First-principles data

DFT (PBEsol) predicts that GeBi<sub>2</sub>Te<sub>4</sub> (I-4m2) has a conventional cell volume (14 atoms) of 453.4 Å³.
r²SCAN+rVV10 gives KB<sub>3</sub>C<sub>2</sub>N<sub>2</sub> (P-6) a conventional cell volume (32 atoms) of 413.1 Å³.
r²SCAN+rVV10 gives BaSrTi2O6 (Pmm2) a cell volume V (10 atoms) of 123.2 Å³.
r²SCAN+SOC gives AlWTiC (P-3m1) a cell volume of 107.2 Å³, a number of atoms in the cell of 8 and a volume per atom of 13.40 Å³.
rev-vdW-DF2 predicts that W2NiAl3 (R-3m) has a cell volume V (hexagonal axes, 18 atoms) of 246.6 Å³.
r²SCAN+rVV10 gives Bi2SbAsO8 (P-1) a cell volume of 144.0 Å³ and a number of atoms in the cell of 12.
r2SCAN meta-GGA predicts that RbLa2CuTe4 (Cmcm) has a unit cell volume of 1146 Å³ and a number of atoms in the cell of 32.
LAK predicts that BiPb (R-3m) has a volume of the conventional unit cell (hexagonal axes, 6 atoms) of 209.8 Å³ and a volume per atom of 34.97 Å³.
vdW-DF3-opt2 gives Cu<sub>2</sub>PbO<sub>2</sub> (C2/c) a cell volume V of 303.0 Å³ and a number of atoms in the cell of 20.
DFT (PBEsol) gives Na4Br3Cl (Pm-3m) a cell volume of 199.6 Å³ and a number of atoms in the cell of 8.
r²SCAN+rVV10 gives wurtzite LiI a unit cell volume (Z = 2) of 128.4 Å³.
DFT-LDA predicts that Au<sub>6</sub>Si (P4/mmm) has a volume of the unit cell (Z = 1) of 118.0 Å³ and a volume per atom of 16.86 Å³.
r²SCAN+rVV10 predicts that Nb<sub>2</sub>Ta<sub>8</sub>Ge<sub>5</sub> (C2/m) has a unit cell volume of 539.3 Å³ and a number of formula units Z of 2.
vdW-DF3-opt2 gives VNa<sub>3</sub>B<sub>6</sub>O<sub>13</sub> (P2<sub>1</sub>2<sub>1</sub>2<sub>1</sub>) a unit cell volume of 970.6 Å³ and a number of atoms in the cell of 92.
HSE06+D3 gives ScBi<sub>3</sub>S<sub>6</sub> (R-3) a volume of the unit cell (hexagonal axes) of 1506 Å³ and a number of formula units Z of 6.
r²SCAN+U gives Ti<sub>2</sub>Al<sub>6</sub>Mg<sub>6</sub>SrO<sub>20</sub> (R-3) a cell volume (hexagonal axes) of 1032 Å³, a number of formula units Z of 3 and a volume per atom of 9.830 Å³.
PET-OMat-S (machine-learned potential) predicts that Ag<sub>6</sub>Nb<sub>2</sub>Ta (R-3m) has a volume of the unit cell (hexagonal axes, Z = 3) of 472.8 Å³ and a volume per atom of 17.51 Å³.
DFT (PBE) gives NbSnSr<sub>2</sub>O<sub>6</sub> (P4/mmm) a conventional cell volume (10 atoms) of 138.9 Å³.
DFT (PBE) predicts that HfZr3O8 (Amm2) has a conventional cell volume of 275.8 Å³ and a number of atoms in the cell of 24.
DFT (PBEsol) predicts that Be<sub>4</sub>ReGe (F-43m) has a unit cell volume (Z = 4) of 234.5 Å³.
r2SCAN meta-GGA gives Pd<sub>2</sub>RhMo (P4mm) a volume of the unit cell of 58.96 Å³ and a number of atoms in the cell of 4.
r²SCAN+rVV10 gives Al3B4N4P3 (Imm2) a unit cell volume of 301.6 Å³ and a number of atoms in the cell of 28.
MACE-MPA-0 (machine-learned potential) predicts that Zn<sub>2</sub>HgCdMg<sub>4</sub>Se<sub>8</sub> (Pm) has a cell volume V (16 atoms) of 433.8 Å³.
r2SCAN meta-GGA predicts that Ta3Ir2NiZnAl2 (Amm2) has a cell volume of 270.5 Å³ and a number of formula units Z of 2.
r2SCAN meta-GGA gives SnPt<sub>7</sub>Si<sub>2</sub> (I4/mmm) a unit cell volume of 315.6 Å³ and a number of formula units Z of 2.
DFT-LDA gives CoB (P6<sub>3</sub>/mmc) a unit cell volume of 31.14 Å³ and a number of formula units Z of 2.
r2SCAN meta-GGA predicts that SnSi<sub>3</sub>Ge<sub>4</sub> (Pmm2) has a unit cell volume of 184.2 Å³ and a number of formula units Z of 1.
r2SCAN meta-GGA predicts that zinc-blende SiGe has a unit cell volume of 171.6 Å³ and a number of atoms in the cell of 8.
MACE-MPA-0 (machine-learned potential) gives ZnHg<sub>2</sub>Be<sub>2</sub>S<sub>5</sub> (I-4m2) a unit cell volume of 399.0 Å³ and a number of atoms in the cell of 20.
DFT (PBE) predicts that orthorhombic Nd2FeAs2 (Ibam) has a cell volume V of 470.0 Å³, a number of atoms in the cell of 20 and a volume per atom of 23.50 Å³.
DFT (PBE) predicts that SnGeBi<sub>4</sub>Te<sub>8</sub> (C2/m) has a unit cell volume of 916.9 Å³, a number of formula units Z of 2 and a volume per atom of 32.75 Å³.
PET-OMat-S (machine-learned potential) gives Al4AsSb3 (Cm) a unit cell volume of 455.0 Å³ and a number of formula units Z of 2.